DFT results

compound & space group & case & functional & remark & result \\
\hline
monoclinic SrNb2V2O11 & No. 8 & electrons & HSE06 with spin–orbit coupling & - & Seebeck coefficient at 300 K and a carrier concentration of 1e+18 cm⁻³ -538 μV/K; Seebeck coefficient at 300 K and a carrier concentration of 1e+19 cm⁻³ -343 μV/K; Seebeck coefficient at 300 K and a carrier concentration of 1e+20 cm⁻³ -170 μV/K; Seebeck coefficient at 300 K and a carrier concentration of 1e+21 cm⁻³ -82 μV/K \\
monoclinic NH4AsO2 & No. 14 & electrons & HSE06 with spin–orbit coupling & - & Seebeck coefficient at 300 K and a carrier concentration of 1e+18 cm⁻³ -624 μV/K; Seebeck coefficient at 300 K and a carrier concentration of 1e+19 cm⁻³ -426 μV/K; Seebeck coefficient at 300 K and a carrier concentration of 1e+20 cm⁻³ -234 μV/K; Seebeck coefficient at 300 K and a carrier concentration of 1e+21 cm⁻³ -82 μV/K \\
rhombohedral GaAlO3 & No. 155 & holes & HSE06 with spin–orbit coupling & - & Seebeck coefficient at 300 K and a carrier concentration of 1e+18 cm⁻³ 730 μV/K; Seebeck coefficient at 300 K and a carrier concentration of 1e+19 cm⁻³ 532 μV/K; Seebeck coefficient at 300 K and a carrier concentration of 1e+20 cm⁻³ 336 μV/K; Seebeck coefficient at 300 K and a carrier concentration of 1e+21 cm⁻³ 156 μV/K \\
As2Se3 & P-1 & electrons & r2SCAN with spin–orbit coupling & - & Seebeck coefficient at 300 K and a carrier concentration of 1e+18 cm⁻³ -518 μV/K; Seebeck coefficient at 300 K and a carrier concentration of 1e+19 cm⁻³ -321 μV/K; Seebeck coefficient at 300 K and a carrier concentration of 1e+20 cm⁻³ -140 μV/K; Seebeck coefficient at 300 K and a carrier concentration of 1e+21 cm⁻³ -24 μV/K \\
hexagonal Pt3In2 & No. 194 & electrons & r2SCAN with spin–orbit coupling & The undoped crystal's own electrons and holes change the coefficient by 10 μV/K or more up to 10²¹ per cm³ at 300 K, up to 10²¹ at 600 K and up to 10²¹ at 900 K, and the second set's often at heavier doping and lower temperature too. Those values, of which some even have their sign reversed, hang on the overlap, and on giving electrons and holes the same relaxation time & Seebeck coefficient at 300 K and a carrier concentration of 1e+18 cm⁻³ 3 μV/K; Seebeck coefficient at 300 K and a carrier concentration of 1e+19 cm⁻³ 3 μV/K; Seebeck coefficient at 300 K and a carrier concentration of 1e+20 cm⁻³ 0 μV/K; Seebeck coefficient at 300 K and a carrier concentration of 1e+21 cm⁻³ -19 μV/K \\
tetragonal ordered BeTe0.5Se0.5 & No. 122 & electrons & HSE06 with spin–orbit coupling & - & Seebeck coefficient at 300 K and a carrier concentration of 1e+18 cm⁻³ -470 μV/K; Seebeck coefficient at 300 K and a carrier concentration of 1e+19 cm⁻³ -276 μV/K; Seebeck coefficient at 300 K and a carrier concentration of 1e+20 cm⁻³ -108 μV/K; Seebeck coefficient at 300 K and a carrier concentration of 1e+21 cm⁻³ -27 μV/K \\
orthorhombic SrYGa3O7 & No. 35 & electrons & HSE06 with spin–orbit coupling & - & Seebeck coefficient at 300 K and a carrier concentration of 1e+18 cm⁻³ -374 μV/K; Seebeck coefficient at 300 K and a carrier concentration of 1e+19 cm⁻³ -186 μV/K; Seebeck coefficient at 300 K and a carrier concentration of 1e+20 cm⁻³ -55 μV/K \\
monoclinic La4N2S3 & No. 12 & holes & r2SCAN with spin–orbit coupling & - & Seebeck coefficient at 300 K and a carrier concentration of 1e+18 cm⁻³ 600 μV/K; Seebeck coefficient at 300 K and a carrier concentration of 1e+19 cm⁻³ 402 μV/K; Seebeck coefficient at 300 K and a carrier concentration of 1e+20 cm⁻³ 216 μV/K; Seebeck coefficient at 300 K and a carrier concentration of 1e+21 cm⁻³ 88 μV/K \\
BaSr2Sb2 & P-3m1 & electrons & HSE06 with spin–orbit coupling & - & Seebeck coefficient at 300 K and a carrier concentration of 1e+18 cm⁻³ -522 μV/K; Seebeck coefficient at 300 K and a carrier concentration of 1e+19 cm⁻³ -326 μV/K; Seebeck coefficient at 300 K and a carrier concentration of 1e+20 cm⁻³ -147 μV/K; Seebeck coefficient at 300 K and a carrier concentration of 1e+21 cm⁻³ -48 μV/K \\
monoclinic CaAl2SiO6 & No. 9 & electrons & r2SCAN with spin–orbit coupling & - & Seebeck coefficient at 300 K and a carrier concentration of 1e+18 cm⁻³ -390 μV/K; Seebeck coefficient at 300 K and a carrier concentration of 1e+19 cm⁻³ -201 μV/K; Seebeck coefficient at 300 K and a carrier concentration of 1e+20 cm⁻³ -62 μV/K \\
hexagonal Rb2TiSi3O9 & No. 176 & holes & HSE06 with spin–orbit coupling & - & Seebeck coefficient at 300 K and a carrier concentration of 1e+18 cm⁻³ 745 μV/K; Seebeck coefficient at 300 K and a carrier concentration of 1e+19 cm⁻³ 547 μV/K; Seebeck coefficient at 300 K and a carrier concentration of 1e+20 cm⁻³ 349 μV/K; Seebeck coefficient at 300 K and a carrier concentration of 1e+21 cm⁻³ 162 μV/K \\